Calculated properties

Q: What does PBEsol give for Hg2SSe (P3m1)?
A: The volume of the conventional unit cell (4 atoms) is 109.0 Å³.

Task: estimate the LDA result for Mg2ZnO3 (No. 164).
Answer: unit cell volume 54.91 Å³ and number of formula units Z 1

Task: estimate the r2SCAN result for C15 CaAl2 (Fd-3m).
Answer: cell volume (Z = 8) 505.7 Å³

Q: What does PBE give for ScTi2NbZn2 (No. 123)?
A: The conventional cell volume (Z = 1) is 104.6 Å³ and the volume per atom is 17.44 Å³.

Task: estimate the r2SCAN result for Ga5P2As3 (No. 119).
Answer: unit cell volume 434.3 Å³ and number of formula units Z 2

Q: What does HSE06 give for TaNb2Mo3 (No. 65)?
A: The cell volume V is 198.0 Å³ and the number of formula units Z is 2.

Q: What does MACE-MPA-0 (machine-learned potential) give for Ti2Fe3Sb2 (R3m)?
A: The conventional cell volume (hexagonal axes) is 314.0 Å³ and the number of atoms in the cell is 21.

Task: estimate the PBEsol result for NaAg2InCl6 (No. 146).
Answer: unit cell volume (hexagonal axes, 30 atoms) 710.2 Å³

Task: estimate the r2SCAN result for Mn2FeTaO6 (R3).
Answer: conventional cell volume (hexagonal axes, Z = 3) 331.5 Å³

Q: What does SevenNet-l3i5 (machine-learned potential) give for Hf3In3Al2 (No. 189) (remark: doubtful: it relaxed to a cell whose proportions differ from the given one's by over 8%)?
A: The unit cell volume is 165.5 Å³, the number of atoms in the cell is 8 and the volume per atom is 20.69 Å³.

Q: What does PBEsol give for MgZrTe2 (P63/mmc)?
A: The conventional cell volume is 197.2 Å³ and the number of atoms in the cell is 8.

Task: estimate the AM05 result for CZGSe (No. 42).
Answer: unit-cell volume (Z = 4) 692.8 Å³

Q: What does LDA give for GaAlNAs (No. 156)?
A: The unit-cell volume (4 atoms) is 63.01 Å³.

Q: What does HSEsol+SOC give for MgAgPdZn (No. 47) (remark: doubtful: it relaxed to a cell whose proportions differ from the given one's by over 8%)?
A: The cell volume V (Z = 1) is 61.42 Å³.

Q: What does r2SCAN give for CaNiGa2 (No. 63)?
A: The cell volume V is 287.3 Å³ and the number of atoms in the cell is 16.

Q: What does PBE+D3(BJ) give for SnMoS3Se (No. 156)?
A: The cell volume V is 120.5 Å³, the number of atoms in the cell is 6 and the volume per atom is 20.08 Å³.